Computed values

cubic Rb₂PbMnCl₆ (Fm3̄m) / r²SCAN+U+rVV10 / electron effective mass: 0.59 m0
CaMn2NbO6 (P1) / r²SCAN+rVV10 (remark: doubtful) / electron effective mass: 3.71 m0
triclinic AlIn₄P₄Sb (P1) / DFT-PBEsol / electron effective mass: 0.06 m0
trigonal Rb₂Pb₂Ti₂O₇ (P3̄m1) / DFT-r2SCAN / electron effective mass: 0.75 m0
triclinic MgNiCo₅O₁₂ (P1) / r²SCAN+U+rVV10 / electron effective mass: 13.00 m0
monoclinic LiCuMn₂O₆ (Cm) / r²SCAN+U / electron effective mass: 1.80 m0
orthorhombic WMo₃S₆Se₂ (Imm2), at 2 GPa / rev-vdW-DF2 (remark: doubtful) / electron effective mass: 0.55 m0
monoclinic CrSb(SeO₃)₄ (P2₁/c) / r²SCAN+U / electron effective mass: 1.20 m0
rhombohedral NbSe₂H (R3m) / SCAN+rVV10 / electron effective mass: 0.60 m0
orthorhombic Mg₄SSe₃ (Amm2), +3.6% biaxial strain in the (001) plane / vdW-DF-cx / electron effective mass: 0.21 m0
trigonal KLiPdCl₆ (P312) / HISS (remark: doubtful) / electron effective mass: 4.70 m0
monoclinic AlGaS₃ (Cc) / vdW-DF2 / electron effective mass: 0.33 m0
monoclinic C₂₄H₁₄N₂O₂Te₂ (P2₁/c) / DFT (LDA) (remark: doubtful) / electron effective mass: 3.09 m0
AgNa2AsS4 (Pmn21) / DFT-PBEsol / electron effective mass: 0.31 m0
Ga3AlTeSe3 (P3m1), at 3 GPa / HSE06+D3 / electron effective mass: 0.40 m0
SrIrF6 (Fm-3m) / DFT-r2SCAN / electron effective mass: 6.00 m0
tetragonal Ag₂AlBS₄ (I4̄) / DFT-r2SCAN / electron effective mass: 0.27 m0
RhBr3 (C2/m) / r²SCAN+rVV10 / electron effective mass: 1.40 m0
KAg2CrCl6 (R3) / r²SCAN+U+rVV10 / electron effective mass: 11.00 m0
orthorhombic K₂SnHfSe₄ (Imma) / DFT-PBEsol (remark: doubtful: the gap is so narrow that the bands may be inverted) / electron effective mass: 0.51 m0
tetragonal MgHgTe₂ (P4̄m2) / r²SCAN+rVV10 / electron effective mass: 0.11 m0
monoclinic B₆As₅Sb (Cm), +1% biaxial strain in the (001) plane / GFN1-xTB (tight binding) / electron effective mass: 0.35 m0
orthorhombic YNaSSe (Cmmm) / r²SCAN+SOC / electron effective mass: 0.47 m0
Ag3VSe4 (P-43m) / r²SCAN+rVV10 / electron effective mass: 4.80 m0